Calculated properties

compound & symmetry & system & theory & remark & result \\
\hline
Sr3NiScO6 & C2/c & - & r2SCAN+U & - & NV (300 K) 2.3e+20 cm⁻³; splitting between the top valence band and the next same-spin band 0.00 eV; absolute energy difference between the majority- and minority-spin VBMs 0.81 eV \\
tetragonal WTiRb2N4 & I-4 & - & GGA-PBEsol & - & hole effective mass mh* harmonically averaged over directions 0.676 mₑ \\
(312) orthorhombic AlBe2SbTe2 surface & Imm2 & - & r2SCAN+rVV10 & - & surface energy σ 0.65 J m⁻² \\
Zr0.58Hf0.42O1.217N0.522 glass & - & - & r2SCAN+rVV10 & a learned potential made the glass & density 7.47 g/cm3 \\
Al2TiO5 & Cmc21 & - & r²SCAN & - & electric field gradient (EFG) Vzz at titanium nuclei 4.22 ×10²¹ V/m²; titanium electric field gradient (EFG) asymmetry parameter 0.33; modulus of the titanium nuclear quadrupole coupling e²Qq/h 25.2 MHz; highest-frequency Ti NQR line 5.34 MHz \\
BaB2SnO6 & R-3 & -0.5% biaxial strain in the (0001) plane & r²SCAN & - & lowest q = 0 optical phonon frequency ν_opt (minus sign if imaginary) 93.95 cm^-1; ⟨ε∞⟩ 3.041; static refractive index n(0) averaged over directions 1.744; ne − no -0.096 \\
Li2FeBr4 & Cmmm & - & r2SCAN+U shifted to the HSE06 gap & - & direct absorption coefficient at 589 nm 0.00 per μm \\
rhombohedral Na3RhN6O12 & R-3m & - & r²SCAN & - & effective mass of electrons in the (001) plane 7.6 mₑ; electron effective mass me* along the c direction 12 mₑ \\